Calculated properties

[r²SCAN] SrAcOsO6 (No. 163): cell volume V (18 atoms) = 279.2 Å³, volume per atom = 15.51 Å³
[r²SCAN] TaW2Ti (No. 44): cell volume V (Z = 2) = 131.8 Å³